Calculations on AlScMnS2Se2 (space group P1) with LDA+U (remark: doubtful: it includes the strain energy of another functional's geometry) yield an alloy formation enthalpy from the P1 parent compounds MnSc2S2Se2 and MnAl2S2Se2 of 9.160 meV/atom.